A Mg-on-Ga antisite (Mg_Ga) in Ga2MgSe2S2 (R-3m) was studied in r²SCAN+rVV10 with HSE06 band edges, where its (+/0) level relative to the valence band maximum equals 0.53 eV, its (+/0) level's depth below the conduction band minimum equals 1.85 eV, its (0/-) level relative to the valence band maximum equals 0.62 eV and its (0/-) level's depth below the conduction band minimum equals 1.76 eV.
Within DFT-HSE06, Na2Ba2BiSb (P-6m2) is found to have a computed VBM–CBM gap of 0.67 eV.
Within DFT-PBEsol, LiO (dilithium peroxide) (Pnma) is found to have a ΔH_f of -1.44 eV/atom. In the lab, Li2O2 (P63/mmc) shows a formation enthalpy of -636 kJ/mol (298 K).
Al7Ag2YLa2 (R-3m) was studied in DFT-r2SCAN, where its ħω_p (intraband, unscreened) equals 3.46 eV, its unscreened plasma energy (minimum over polarisation directions) equals 2.98 eV, its lowest plasmon energy ħω_pl equals 13.01 eV, its fraction of incident sunlight absorbed by an opaque specimen equals 39 %, its visible light transmittance of a 10 nm film equals 14 % and its width of the photon-energy range with hyperbolic dispersion equals 0.00 eV.
Within DFT-r2SCAN, Al6Ti7 (R-3m) is found to have an elastic constant C11 of 234 GPa, an elastic constant C12 of 44.3 GPa, an elastic constant C13 of 64.1 GPa, an elastic constant C33 of 215 GPa, an elastic constant C44 of 72.6 GPa and an elastic constant C14 of 0.0 GPa.
Within mBEEF, Ga3Zn4Sr2Ge (C222) is found to have an electronic density of states near the Fermi level (within about 0.4 eV) of 0.345 states/eV per atom.
Within DFT-PBEsol, AuMgRbSe2 (Cmme) (using the RbMgAuTe2 cell parameters) is found to have an average ε_∞ of 4.661 and a static refractive index n(0) averaged over directions of 2.159.
Within DFT-r2SCAN, Pt2AgAu (R-3m) is found to have a plasma frequency of 7.00 eV, an rms band velocity at the Fermi level of 8.53 ×10⁵ m/s, a λ × ρ_0 of 8.72 ×10⁻¹⁶ Ω m², a minimum plasma frequency of 5.47 eV, a ħω_p (max) of 7.65 eV and a figure of merit ρλ along the optimal transport axis of 7.23 ×10⁻¹⁶ Ω m².
GaZnAu2Ba (I-4m2) was studied in DFT-r2SCAN, where its average atomic basin volume of barium from Bader analysis equals 26.1 Å³, its average atomic basin volume of gold from Bader analysis equals 27.9 Å³, its average atomic basin volume of zinc from Bader analysis equals 15.9 Å³ and its average atomic basin volume of gallium from Bader analysis equals 17.4 Å³.
Hole transport in alpha-diarsenic tritelluride (C2/m) was studied in r²SCAN+SOC (remark: The undoped crystal's own electrons and holes change the coefficient by 10 μV/K or more up to 10¹⁹ per cm³ at 600 K and up to 10²⁰ at 900 K, and the second set's often at heavier doping and lower temperature too. Those values, of which some even have their sign reversed, hang on the gap, and on giving electrons and holes the same relaxation time. r2SCAN usually makes a gap too narrow. HSE06 gives these bands a gap of 0.58 eV), where its thermopower at 300 K for a doping level of 1e+18 cm⁻³ equals 434 uV/K, its thermopower at 300 K for a doping level of 1e+19 cm⁻³ equals 246 uV/K, its thermopower at 300 K for a doping level of 1e+20 cm⁻³ equals 117 uV/K and its thermopower at 300 K for a doping level of 1e+21 cm⁻³ equals 47 uV/K.
MgHg3S2Se2 (Cmm2) was studied in DFT-HSE06, where its volume equals 26.9 Å3/atom.
Within optPBE-vdW, AlIrFeNb(110) surface (F-43m) (4.3-Å-thick slab) (remark: doubtful) is found to have an electron work function of 4.59 eV.
Within DFT-r2SCAN, Ir5TiSc2B2 (P4/mbm) is found to have a nearest-neighbour Ir–B distance of 2.22 angstrom, a nearest-neighbour Ti–Ir distance of 2.64 angstrom and a nearest-neighbour Sc–B distance of 2.68 angstrom.
Within r²SCAN shifted to the HSE06 gap, La3CmO4Cl4 (Pmm2) is found to have a long-wavelength refractive index of 1.97, an optical permittivity ε_opt of 3.87, a refractive index at 589 nm of 2.00, an optical anisotropy Δn in the long-wavelength limit of 0.031, an optical anisotropy Δn (589 nm) of 0.032 and a reciprocal dispersive power of 46.
Within DFT-r2SCAN, NiTa8C4S8 (R-3m) is found to have a computed band gap including spin-orbit coupling of 0.00 eV.
Within MS2, AgPt7Y6 (R-3) is found to have a ΔH_f of -1.05 eV/atom.
SnPbRb2 (C2/c) (start: r²SCAN) was studied in derived from DFT (r²SCAN), where its r2SCAN mean-field band gap underlying one-shot GW equals 0.82 eV.
MgAg2GeSe2Te2 (P1) was studied in PET-MAD-S 1.6 (machine-learned potential), where its ΔH_f equals -0.35 eV/atom.
Within DFT-r2SCAN, HfPdZn2 (F-43m) is found to have a plasma frequency of 4.30 eV, an rms band velocity at the Fermi level of 5.53 ×10⁵ m/s and a λ × ρ_0 of 15.6 ×10⁻¹⁶ Ω m².
Within DFT-r2SCAN, SrBe(OH)4 (I41/acd) is found to have an energy above the hull (EAH) of 0.0 meV/atom, a cohesive energy E_c of 4.54 eV/atom and a density ρ of 2.84 g/cm³.
Na2CaZn2Se4 (C2/m) was studied in r²SCAN+rVV10, where its energy above the hull (EAH) equals 57 meV/atom, its cohesive energy E_c equals 3.34 eV/atom and its density ρ equals 4.08 g/cm³.
Pt4RhNi5 (P4/mmm) was studied in DFT-r2SCAN (remark: metallic, and in good metals electrons carry most of the heat), where its B/G ratio equals 2.27, its v_l equals 4.97 km/s, its transverse elastic wave velocity v_t equals 2.62 km/s, its average sound velocity equals 2.93 km/s, its T_Debye equals 371 K and its minimum lattice contribution to the thermal conductivity equals 1.0 W/(m·K).
Within DFT-r2SCAN, SnAuCa2 (Fm-3m) is found to have a volume of 25.8 Å3/atom.
Ag2Sc7Te2 (Imm2) was studied in DFT-r2SCAN, where its N(E_F) including spin-orbit coupling equals 0.76 per eV per atom.